First-principles data

| Formula | Method | Result |
|---|---|---|
| F-43m LiZnN(110) on P2/c InNbO4(010) | r2SCAN+rVV10 | work per unit area to separate the interface into two free surfaces 1.43 J m-2; d$_{min}$ (film–substrate) 1.89 Å; potential step due to the interface dipole -0.83 eV |
| Ir(111) on a LaCu$_{2}$(0001) substrate | r2SCAN+rVV10 | work per unit area to separate the interface into two free surfaces 3.86 J m-2; d$_{min}$ (film–substrate) 2.45 Å; CPD 1.22 eV |
| BL SrBi$_{2}$O$_{4}$ | r2SCAN+rVV10 | energy per unit area required to separate the layers 0.353 J m-2; k$_{s}$ 18.7 GPa/nm; interlayer gap measured between outermost atom centers 2.88 Å |
| BaTi$_{2}$O$_{5}$(001) on a Bi$_{2}$Se$_{3}$O$_{10}$(110) substrate | r2SCAN+rVV10 | work per unit area to separate the interface into two free surfaces 0.501 J m-2; d$_{min}$ (film–substrate) 1.73 Å; potential step due to the interface dipole -1.18 eV |